Computed values

With HSE, we obtain for C6H15N3O10P2 (P2_1) a calculated direct band gap of 5.98 eV and a calculated band gap including spin-orbit coupling of 5.98 eV.
With HSE, we obtain for copper indium hafnium sulfide (CuInHfS3) (P2_1/m) a calculated direct band gap of 1.35 eV, a calculated band gap including spin-orbit coupling of 1.34 eV and a calculated smallest same-k valence-to-conduction gap with SOC of 1.35 eV.